According to PET-MAD-S 1.6+D3(BJ) (machine-learned potential), ordered Hf0.25Ti0.75O2 [Cmmm, #65] has a volume of the conventional unit cell (24 atoms) of 260.4 Å³ and a volume per atom of 10.85 Å³.

At the r²SCAN+rVV10 level, Cr9Te [P4/mmm, #123] shows a cell volume V of 148.6 Å³ and a number of formula units Z of 1.

According to r2SCAN, Ba4SbO6 [R-3c, #167] has a unit-cell volume (hexagonal axes) of 1232 Å³ and a number of atoms in the cell of 66.

According to r2SCAN, gallium(III) sulfide [C2/m, #12] has a conventional cell volume (Z = 4) of 389.8 Å³.

At the r²SCAN+rVV10 level, KThI4 [C2/c, #15] shows a unit-cell volume (Z = 4) of 954.5 Å³ and a volume per atom of 39.77 Å³.

At the BLYP level, chromium monoboride [Cmcm, #63] shows a cell volume of 68.96 Å³ and a number of atoms in the cell of 8.

At the HSE06 level, LaZn3Si [I4mm] shows a unit-cell volume (10 atoms) of 191.1 Å³.

According to r2SCAN, La2Rh4PtSn3 [P-4m2, #115] has a cell volume V of 211.5 Å³ and a number of formula units Z of 1.

At the r²SCAN+rVV10 level, CCl3F3Si [C2/m, #12] shows a unit-cell volume (Z = 4) of 642.3 Å³ and a volume per atom of 20.07 Å³.

At the MACE-MPA-0 (machine-learned potential) level, wurtz-stannite AgCd2GaS4 shows a unit-cell volume of 389.3 Å³ and a number of formula units Z of 2.

At the r²SCAN+rVV10 level, Sr2PtI2 [P-3m1, #164] shows a unit cell volume (Z = 1) of 186.9 Å³.

At the r²SCAN0 level, Na3As-type sodium antimonide shows a volume of the unit cell of 230.6 Å³, a number of formula units Z of 2 and a volume per atom of 28.83 Å³.

At the PBEsol level, PbBiO2F [P2_1/m, #11] shows a unit cell volume (Z = 2) of 181.1 Å³.

At the PET-MAD-S 1.6 (machine-learned potential) level, HfZr2CN2 [P3m1, #156] shows a unit cell volume of 73.79 Å³ and a number of formula units Z of 1.

According to PET-OMat-S (machine-learned potential), VWN2 [Imm2, #44] has a unit cell volume (Z = 2) of 76.05 Å³.

According to r2SCAN, Ti3VC2 [Imma, #74] has a cell volume (24 atoms) of 301.7 Å³.

According to r2SCAN, Cs2PbSnI6 [Fm-3m] has a unit-cell volume of 1983 Å³ and a number of atoms in the cell of 40.

At the r2SCAN level, Mn2ZnC [P6_3/mmc, #194] shows a volume of the unit cell (Z = 2) of 91.44 Å³.

According to r²SCAN+rVV10, CsTaB2O6 [Pmn21] has a unit cell volume of 288.0 Å³ and a number of formula units Z of 2.

According to LDA, AuZnGaAs2 [P2/m] has a cell volume V of 94.09 Å³ and a number of formula units Z of 1.

According to r2SCAN, BaIrGa6 [P4/mmm, #123] has a conventional cell volume of 159.8 Å³ and a number of formula units Z of 1.

At the rev-vdW-DF2 level, GeBi2Ga2Te7 [P-3m1] shows a cell volume V of 361.3 Å³ and a number of formula units Z of 1.

At the OFR2 level, HfBi2 [P4/nmm, #129] shows a unit cell volume of 157.7 Å³ and a number of formula units Z of 2.

At the r2SCAN level, Li6O(PO4)Br [F-43m, #216] shows a unit cell volume of 566.3 Å³ and a number of formula units Z of 4.